At the DFT (r2SCAN) level, monoclinic KC3O5N4H in P21/c shows a total magnetic moment of 0.00 μB per formula unit.
At the DFT (PBE) level, rhombohedral Lu2Cr15Al2 in R-3m shows a total magnetic moment of 0.00 μB per formula unit.
According to r2SCAN+rVV10, triclinic TeSO in P-1 has a total magnetic moment of 0.00 μB per formula unit.
According to r2SCAN+rVV10, Sn2Nb2O7 in P1 has a total magnetic moment of 0.00 μB per formula unit.
At the DFT (r2SCAN) level, rhombohedral Ti8C5 in R-3m shows a total magnetic moment of 0.00 μB per formula unit.
According to r2SCAN+rVV10, orthorhombic VSe5 in Cmcm has a total magnetic moment of 0.00 μB per formula unit.
At the DFT (r2SCAN) level, cubic Cs2ReCl6 in Fm-3m (remark: other calculations of this phase find no net moment) shows a total magnetic moment of 3.00 μB per formula unit.
According to DFT (r2SCAN), monoclinic MgCdZn2S4 in Pc has a total magnetic moment of 0.00 μB per formula unit.
At the DFT-LDA level, monoclinic TiCrP8 in C2 shows a total magnetic moment of 0.40 μB per formula unit.
According to DFT (r2SCAN), orthorhombic CoSbS in Pbca has a total magnetic moment of 0.00 μB per formula unit.
According to r2SCAN+rVV10, YRhSi2 in Cmcm has a total magnetic moment of 0.00 μB per formula unit.
At the DFT (r2SCAN) level, corundum-type Mg4Nb2O9 shows a total magnetic moment of 0.00 μB per formula unit.
At the BLYP level, L12 MnPt3 in Pm-3m shows a total magnetic moment of 4.32 μB per formula unit.
According to hybrid DFT (HSE06), orthorhombic ZrHf3TaCo in Imm2 (remark: another spin order may be lower) has a total magnetic moment of 0.97 μB per formula unit.
At the rev-vdW-DF2+SOC level, AgNi2VS4 in P-42m (remark: other calculations of this phase find no net moment) shows a total magnetic moment of 1.65 μB per formula unit.
At the r2SCAN+rVV10 level, monoclinic CaB2O4 in C2/c shows a total magnetic moment of 0.00 μB per formula unit.